First-principles data

r2SCAN+rVV10 run on rhombohedral SrHfBi2 in R-3m finished: ⟨V_Bader⟩(Sr) = 20.7 Å^3, ⟨V_Bader⟩(Hf) = 17.6 Å^3, ⟨V_Bader⟩(Bi) = 43.7 Å^3
r2SCAN with hybrid band edges run on 4H-SiC covered by a-Sc0.8Nd0.2O1.29N0.14 (remark: a learned potential made the glass; 4f levels left out) finished: valence-edge offset (barrier for holes from 4H-SiC into Sc0.8Nd0.2O1.29N0.14) = 1.186 eV